Simulation summary

## Ga3NAs2 in P3m1
DFT-LDA results
unit cell volume: 109.5 Å³
number of formula units Z: 1

## GaAlIn2P4 in Cm
GGA-PBE results
cell volume V (16 atoms): 375.6 Å³

## NiNd2GeO6 in P21/c
r²SCAN results
volume of the conventional unit cell: 230.2 Å³
number of formula units Z: 2

## Co7Nb6 mu phase
r²SCAN results
cell volume (hexagonal axes): 540.5 Å³
number of formula units Z: 3

## Ba3NbVO9 in P1
r²SCAN results
unit-cell volume (Z = 1): 218.4 Å³

## Mg3ZnS3Se in Amm2
MACE-MPA-0+D3(BJ) (machine-learned potential) results
unit-cell volume: 360.9 Å³
number of formula units Z: 2
volume per atom: 22.56 Å³

## SiC in P-6m2
non-SCC DFTB (tight binding) results
volume of the unit cell: 44.12 Å³
number of atoms in the cell: 4

## MnSb3 in Im-3
r²SCAN results
volume of the unit cell (Z = 8): 891.2 Å³

## Pa2AcO6 in P-3m1
r²SCAN results
volume of the unit cell: 131.0 Å³
number of atoms in the cell: 9
volume per atom: 14.55 Å³

## SnAl3Ru4 in Pmmm
LAK results
unit-cell volume (8 atoms): 116.1 Å³

## Sn3Ge4Si3 in Imm2
SevenNet-0 (machine-learned potential) results
volume of the unit cell: 520.1 Å³
number of formula units Z: 2

## GaTa in Cmcm
r²SCAN results
volume of the unit cell: 129.4 Å³
number of formula units Z: 4

## SnZrS2Se2 in P3m1
PET-MAD-S 1.6+D3(BJ) (machine-learned potential) results
unit-cell volume (6 atoms): 145.9 Å³
volume per atom: 24.31 Å³

## Ni3Co3Mg2C2 in P-4m2
MACE-MPA-0 (machine-learned potential) results
unit-cell volume (Z = 1): 108.6 Å³

## GaAlN2 in C2/m
GGA-PBEsol results
unit-cell volume: 141.7 Å³
number of atoms in the cell: 16
volume per atom: 8.859 Å³

## Bi3Al3K2CsH3 in R3
SevenNet-l3i5 (machine-learned potential) results
unit-cell volume (hexagonal axes, Z = 3): 1036 Å³
volume per atom: 28.77 Å³

## HfZrO4 (HZO) in P21/m
SevenNet-l3i5+D3(BJ) (machine-learned potential) results
unit cell volume (12 atoms): 135.2 Å³

## PtNiSb4 in P2/m
r²SCAN results
unit cell volume: 135.1 Å³
number of atoms in the cell: 6

## Pb4GeS2Se3 in R-3m
optB88-vdW results
volume of the unit cell (hexagonal axes): 849.6 Å³
number of formula units Z: 3

## Ca2In2O5 in C2/c
GGA-PBEsol results
unit-cell volume (36 atoms): 488.1 Å³

## GeSi4C in P3m1
r²SCAN+rVV10 results
unit cell volume (12 atoms): 205.2 Å³

## Mg4SrBa in F-43m
SCAN results
volume of the conventional unit cell: 784.5 Å³
number of atoms in the cell: 24

## Cu3RhTiHf in P4mm
SevenNet-l3i5 (machine-learned potential) results
conventional cell volume (6 atoms): 87.58 Å³

## Ni3PdSi4 in Pm
PET-OMat-S (machine-learned potential) results
volume of the conventional unit cell (Z = 1): 102.9 Å³

## cubic germanium selenide
RPBE results
unit cell volume (Z = 4): 193.5 Å³
volume per atom: 24.19 Å³

## Ga4InAlP3As3 in P1
r²SCAN results
unit cell volume (Z = 1): 268.4 Å³
volume per atom: 22.37 Å³

## Al2Ta in P63/mmc
r²SCAN results
conventional cell volume (Z = 4): 186.1 Å³

## Si4As2Te3 in P-3
r²SCAN+rVV10 results
unit-cell volume (Z = 4): 1077 Å³
volume per atom: 29.91 Å³

## TaNbPd2 in P4/mmm
r²SCAN+D3(BJ)-ATM+SOC results
unit cell volume: 63.78 Å³
number of atoms in the cell: 4
volume per atom: 15.95 Å³

## CoTi7 in Im-3m
HISS results
volume of the conventional unit cell (16 atoms): 256.0 Å³

## Sn2GaIrLa in P4/nmm
BEEF-vdW results
unit cell volume (10 atoms): 243.5 Å³

## Bi2SrBaO2Te3 in Cm
GGA-PBEsol results
conventional cell volume (Z = 2): 513.1 Å³
volume per atom: 28.51 Å³